DFT results

InGa5P3Sb3 (P3m1, No. 156), -3% biaxial strain in the (11-20) plane, other dimensions held by r2SCAN meta-GGA -> lowest optical-branch frequency at the BZ center (negative for an imaginary mode) 23.02 cm⁻¹
SnSiC (P-3m1), -1.5% uniaxial strain along [1-100] by SevenNet-0 (machine-learned potential) -> lowest optical-branch frequency at the BZ center (negative for an imaginary mode) 55.21 cm⁻¹
PoAlGaS4 (I-4, No. 82) by r2SCAN meta-GGA -> lowest optical-branch frequency at the BZ center (negative for an imaginary mode) 96.75 cm⁻¹, average high-frequency dielectric constant 6.217, static refractive index n(0) averaged over directions 2.493, signed birefringence (n_ε − n_ω) -0.409
TeO3 (R-3c), -1% biaxial strain in the (0001) plane by DFT (PBEsol) -> lowest optical-branch frequency at the BZ center (negative for an imaginary mode) 196.6 cm⁻¹, direction-averaged lattice contribution to the thermal conductivity at 300 K 51.18 W/(m K), lattice contribution to the thermal conductivity normal to the c axis at 300 K 43.37 W/(m K), c-axis phonon thermal conductivity κ_ph at T = 300 K 66.80 W/(m K), mean phonon thermal conductivity κ_ph at 300 K, excluding phonon-isotope scattering 52.99 W/(m K)
SnGeSi4 (P3m1, No. 156) by PET-OMAD-S (machine-learned potential) -> lowest optical-branch frequency at the BZ center (negative for an imaginary mode) 52.36 cm⁻¹, direction-averaged lattice contribution to the thermal conductivity at 300 K 29.57 W/(m K), lattice contribution to the thermal conductivity normal to the c axis at 300 K 34.45 W/(m K), c-axis phonon thermal conductivity κ_ph at T = 300 K 19.80 W/(m K), mean phonon thermal conductivity κ_ph at 300 K, excluding phonon-isotope scattering 33.10 W/(m K)
V2Ni (Fmmm, No. 69), +2% biaxial strain in the (010) plane by HSE06 hybrid DFT -> lowest optical-branch frequency at the BZ center (negative for an imaginary mode) 122.1 cm⁻¹
Nb3C2 (R3m) by PET-OMAD-S (machine-learned potential) -> lowest optical-branch frequency at the BZ center (negative for an imaginary mode) 102.4 cm⁻¹
TiMoGeC3 (P3m1, No. 156), +1.6% biaxial strain in the (0001) plane by r2SCAN meta-GGA -> lowest optical-branch frequency at the BZ center (negative for an imaginary mode) 65.38 cm⁻¹
Sc2TeS (R-3m) by HSE06 hybrid DFT -> lowest optical-branch frequency at the BZ center (negative for an imaginary mode) 130.1 cm⁻¹
Sr2YScAg4Zn2 (C222, No. 21) by DFT (PBEsol) -> lowest optical-branch frequency at the BZ center (negative for an imaginary mode) 26.60 cm⁻¹
MoAl2 (Cmmm, No. 65) by HSE06 hybrid DFT -> lowest optical-branch frequency at the BZ center (negative for an imaginary mode) 146.2 cm⁻¹
octafluoronaphthalene (C10F8), at 0.5 GPa by rVV10 -> lowest optical-branch frequency at the BZ center (negative for an imaginary mode) 29.60 cm⁻¹
Cd4SSe2Te (P2/m) by HSE06 hybrid DFT -> lowest optical-branch frequency at the BZ center (negative for an imaginary mode) -74.65 cm⁻¹
V4Ni (C2/m), -1.5% biaxial strain in the (001) plane by MEAM (force field) -> lowest optical-branch frequency at the BZ center (negative for an imaginary mode) 142.4 cm⁻¹
Ca2AuBi (Fm-3m, No. 225) by DFT (PBEsol) -> lowest optical-branch frequency at the BZ center (negative for an imaginary mode) 35.17 cm⁻¹
HfZrTi2S8 (P3m1, No. 156), -1% uniaxial strain along [11-20] by MACE-MPA-0+D3(BJ) (machine-learned potential) -> lowest optical-branch frequency at the BZ center (negative for an imaginary mode) 18.48 cm⁻¹